Calculated properties

r2SCAN predicts that TaW2B2 [P4/mbm] has a net magnetic moment μ of 0.00 μB per atom.

r2SCAN predicts that NiZrAs [P6₃/mmc] has a Bader partial charge averaged over Zr sites of 1.67 e, a Bader partial charge averaged over Ni sites of -0.55 e and a Bader partial charge averaged over As sites of -1.12 e.

r2SCAN gives MnZn3Ga [C2/c] a manganese 3d density of states at the Fermi energy per eV per manganese atom of 0.76, a zinc 3d density of states at the Fermi energy per eV per zinc atom of 0.011, a gallium 4s density of states at the Fermi energy per eV per gallium atom of 0.056 and a gallium 4p density of states at the Fermi energy per eV per gallium atom of 0.32.

HSE06 predicts that a nearest-neighbor S(C)–Mg(C) pair in cubic diamond (C) (remark: shallow levels aren't counted) has a highest stable charge state q_max of 2 e and a lowest stable net charge of -2 e.